Computed values

Cs1 Te3 Y1 Zn1 (space group Cmcm)
functional: r2SCAN+rVV10
mean longitudinal optical phonon energy ħω_LO: 19 meV
static dielectric constant used in the polaron calculation: 11.2

gold(I) sulfate (space group C222)
functional: PBE
mean longitudinal optical phonon energy ħω_LO: 70 meV